Simulation summary

At the DFT (r2SCAN) level, Hf<sub>3</sub>SiO<sub>8</sub>(111) (space group No. 215) (outermost layer O, subsurface 3 O and Hf<sub>3</sub>Si, from the bulk band edges) shows a surface electron affinity of 2.40 eV.
According to DFT (r2SCAN), Li3PdNp2S6 (space group C2/m) has a nearest neighbours (Li–S) of 2.56 Å, a nearest neighbours (Pd–S) of 2.60 Å and a nearest neighbours (Np–S) of 2.66 Å.
According to DFT (r2SCAN), Ti<sub>5</sub>Te<sub>8</sub>(20-1) (space group No. 12) has a work function of 4.16 eV.
At the DFT (r2SCAN) level, Tl<sub>2</sub>SrP<sub>2</sub>O<sub>6</sub> (space group No. 12) shows an electron density of states mass of 0.82 m_e, an effective density of conduction states at 300 K of 1.9e+19 per cm³, a distance to the next conduction band of 0.59 eV, a hole mass of 1.4 m_e, a hole density of states mass of 1.6 m_e and an effective density of valence states at 300 K of 5.1e+19 per cm³.
At the hybrid DFT (HSE06) level, Sr<sub>3</sub>Al<sub>3</sub>TaSi<sub>2</sub>O<sub>14</sub> (space group No. 150) shows a formation energy of -3.17 eV per atom.
According to DFT (r2SCAN), HfRuSb (space group No. 216) has a volume of 20.7 Å³ per atom.
According to r2SCAN with HSE06 band edges, a Cu-for-Zr substitution (CuZr) in polar orthorhombic zirconium(IV) oxide (at the chemical potential limit most favorable to the defect) (remark: further charges may be stable) has a formation energy with Fermi level in mid gap of 0.98 eV.
According to DFT (r2SCAN), Sc<sub>3</sub>UCo<sub>6</sub>Ge<sub>2</sub> (space group No. 156) (biaxially strained by +3% in the (0001) plane) has a lattice constant a of 5.199 Å, a lattice constant c of 7.402 Å, a density of 8.354 g/cm³, a mean distance to the nearest neighbour of 2.484 Å, a shortest distance from Co to its first shell of neighbours of 2.371 Å and a longest distance from Co to its first shell of neighbours of 3.005 Å.
At the MACE-MPA-0 (machine-learned potential) level, Ca4IrRh3Ag2 (space group Cm) shows a volume of 21.9 Å³ per atom.
At the DFT (r2SCAN) level, Zr<sub>4</sub>AsP<sub>3</sub> (space group No. 166) shows an electrons per atom (filled shells, P 3p) of 3.8 and a band centre from the Fermi level (filled shells, P 3p) of -4.18 eV.
According to DFT (PBEsol), a Li-for-Hg substitution (LiHg) (site 2 of 2) in MgHg<sub>2</sub>ZnS<sub>4</sub> (space group No. 156) (substituted fraction x = 1/8) (remark: doubtful: the moment doesn't fit the electron count, so bands are partly filled on this k-mesh) has a computed widest gap near the Fermi level of 0.767 eV and a computed gap between filled and empty levels of 0.000 eV.
According to AMSET without the carriers' screening of phonons (r2SCAN's bands fitted to HSE06's, with spin-orbit coupling), FeAsP (space group Pmn21) (temperature: 900, bands: hse06, carriers: holes, doping: 19) has a Seebeck coefficient with 10¹⁹ holes per cm³ at 900 K by AMSET of 518 μV/K, a peak power factor with holes at 900 K by AMSET of 64.6 μW/(cm K²), a peak power factor with holes at 900 K by AMSET along the best axis of 112.3 μW/(cm K²), a ratio of the best axis's peak power factor with holes at 900 K by AMSET to the worst axis's at that doping of 3.6 and a peak figure of merit with holes at 900 K for an assumed lattice of 2.14.
According to r2SCAN+rVV10, an AlB2-type YSi<sub>2</sub>(10-10)/orthorhombic MgB<sub>7</sub>(010) stack (remark: this method failed a lab check: work of separation) has a work of separation of 2.07 J/m².
According to r2SCAN+rVV10, La<sub>4</sub>Bi<sub>2</sub>N<sub>2</sub>Se (space group No. 12) has a resistivity times mean free path along worst axis of 299 ×10⁻¹⁶ Ω m².
At the hybrid DFT (HSE06) level, C<sub>14</sub>H<sub>12</sub>CdN<sub>8</sub>S<sub>2</sub>(010) (space group No. 2) (outermost layer H, subsurface H and C, from the bulk band edges) shows a surface ionization energy of 6.40 eV.
According to DFT (r2SCAN), CaNiIrGa<sub>2</sub> (space group No. 119) (remark: metallic, and in good metals electrons carry most of the heat) has a bulk over shear modulus of 2.30, a longitudinal sound speed of 4.41 km/s, a transverse sound speed of 2.31 km/s, a mean sound speed of 2.59 km/s, a Debye temperature of 298 K and a minimum lattice thermal conductivity of 0.75 W/(m K).